Formula, Symmetry, Method, Remark, Result
BiInSe2, C2/m, HSE06 + spin-orbit coupling, -, thermoelectric power of the undoped crystal at 300 K 21 μV/K; thermoelectric power of the undoped crystal at 600 K 29 μV/K; thermoelectric power of the undoped crystal at 900 K 27 μV/K
BiSiTe3, R-3, r2SCAN + spin-orbit coupling, "The undoped crystal's own electrons and holes change the coefficient by 10 μV/K or more up to 10¹⁹ per cm³ at 600 K and up to 10¹⁹ at 900 K, and the second set's often at heavier doping and lower temperature too. Those values, of which some even have their sign reversed, hang on the gap, and on giving electrons and holes the same relaxation time. r2SCAN usually makes a gap too narrow. HSE06 gives these bands a gap of 0.39 eV", thermoelectric power of the undoped crystal parallel to the a axis at 300 K -368 μV/K; thermoelectric power of the undoped crystal parallel to the a axis at 600 K -210 μV/K; thermoelectric power of the undoped crystal parallel to the a axis at 900 K -124 μV/K; intrinsic Seebeck coefficient along the c axis at 300 K 345 μV/K; intrinsic Seebeck coefficient along the c axis at 600 K 324 μV/K; intrinsic Seebeck coefficient along the c axis at 900 K 281 μV/K